{"compound": "K1 O6 Os1 Pb2", "space_group": "P21/c", "method": "DFT (r2SCAN)", "EFG Vzz (K) [×10²¹ V/m²]": -3.76, "quadrupole asymmetry parameter for potassium": 0.60, "absolute value of the nuclear quadrupole coupling constant of potassium [MHz]": 5.48, "frequency of the uppermost K NQR line [MHz]": 2.90, "EFG Vzz (Pb) [×10²¹ V/m²]": 7.37, "quadrupole asymmetry parameter for lead": 1}
{"compound": "Br6 Mg1 Pu1 Rb1", "space_group": "P-31c", "method": "r²SCAN+rVV10", "theoretical smallest direct gap [eV]": 1.07, "theoretical band gap including spin-orbit coupling [eV]": 0.92}
{"compound": "L21 GdAg2In", "system": "+4.5% shear strain between [110] and [001]", "method": "hybrid DFT (HSE06)", "density of states within about 0.2 eV of the Fermi energy [states/eV per atom]": 0.283, "electron spin polarization in an energy window around EF [%]": -14.92, "max. atomic spin moment ms [Bohr magnetons]": 7.114}
{"compound": "Ca1 Pt1 Sr1", "space_group": "Pnma", "system": "(001) face, Sr termination above Pt", "method": "DFT (r2SCAN)", "work function Φ [eV]": 2.53}
{"compound": "Sc3Ir3Ge2B", "space_group": "P-62m", "method": "DFT (r2SCAN)", "absorptive part of the interband relative permittivity at 0.5 eV": 2.8, "absorptive part of the interband relative permittivity at 0.75 eV": 12, "absorptive part of the interband relative permittivity at 1 eV": 14, "absorptive part of the interband relative permittivity at 1.25 eV": 17, "absorptive part of the interband relative permittivity at 1.5 eV": 17, "absorptive part of the interband relative permittivity at 2 eV": 16}
{"compound": "Cl1 O4 Sr2 V1", "space_group": "Pbcm", "method": "DFT (r2SCAN)", "C44 [GPa]": 34.2, "C55 [GPa]": 21.6, "C66 [GPa]": 30.9}
{"compound": "B6 Sc1 V2", "space_group": "P6/mmm", "system": "P6/mmm order with 42% unlike pairs", "method": "optB88-vdW", "remark": "doubtful: it includes the strain energy of another functional's geometry", "configurational energy relative to the ordered P6/mmm structure containing 50% unlike pairs [meV per atom]": -13.37}
{"compound": "Cu3Sn4O12", "space_group": "Im-3", "method": "DFT (r2SCAN)", "ε′(633 nm)": 7.5, "imaginary part of the relative permittivity at 633 nm": 4.9}
{"compound": "C14H16N14Zn", "space_group": "C2/m", "system": "p-type conduction", "method": "HSE06 with spin–orbit coupling", "remark": "The holes are so heavy that they may hop rather than move in bands, which the calculation assumes", "absolute Seebeck coefficient S(T = 600 K) at doping level N = 1e+18 cm⁻³ [μV K⁻¹]": 763, "absolute Seebeck coefficient S(T = 600 K) at doping level N = 1e+19 cm⁻³ [μV K⁻¹]": 565, "absolute Seebeck coefficient S(T = 600 K) at doping level N = 1e+20 cm⁻³ [μV K⁻¹]": 366, "absolute Seebeck coefficient S(T = 600 K) at doping level N = 1e+21 cm⁻³ [μV K⁻¹]": 162}
{"compound": "TaSn2 deposited on In2AsP (001)", "method": "r²SCAN with HSE06 band edges", "remark": "this method failed its lab check", "Schottky barrier height for electrons [eV]": 0.02, "Schottky barrier height for holes [eV]": 0.73}
{"compound": "Fe1 Zn3 Zr2", "space_group": "R-3m", "method": "DFT (r2SCAN)", "number of electrons in occupied 4d states per Zr atom": 3.4, "mean energy of the filled zirconium 4d states measured from the Fermi level [eV]": -1.64, "number of electrons in occupied 3d states per Fe atom": 6.7, "mean energy of the filled iron 3d states measured from the Fermi level [eV]": -2.62, "number of electrons in occupied 3d states per Zn atom": 9.9, "mean energy of the filled zinc 3d states measured from the Fermi level [eV]": -7.24}
{"compound": "ordered Cd0.6Zn0.4S0.4Se0.6", "space_group": "R3m", "system": "(11-20) face, 6.1 Å film", "method": "HSEsol", "surface EA [eV]": 3.76}
{"compound": "Mn2CoPt8", "space_group": "C2/m", "method": "DFT (r2SCAN)", "density of electronic states at εF [per eV per atom]": 0.72}
{"compound": "C1 La1 Mn2 Si2", "space_group": "P4/mmm", "system": "spins alternating (100) planes", "method": "DFT (r2SCAN)", "remark": "doubtful: it includes the strain energy of another functional's geometry", "ΔE vs. FM start [meV per Mn atom]": 81.12}
{"compound": "Nb1 Pt5 Ti4", "space_group": "P4/mmm", "method": "DFT (r2SCAN)", "absorptive part of the interband relative permittivity at 3 eV": 16, "absorptive part of the interband relative permittivity at 5 eV": 12}
{"compound": "Al8SbAs7", "space_group": "F-43m", "system": "holes", "method": "HSE06 with spin–orbit coupling", "maximum S²σ/τ at 600 K for abs(S) ≥ 100 μV/K [×10¹⁰ W/(m K² s)]": 22}